Calculated properties

According to EAM (force field), monoclinic Co-Cu compound CoCu2 in #12 has a cell volume of 139.1 Å³ and a number of atoms in the cell of 12.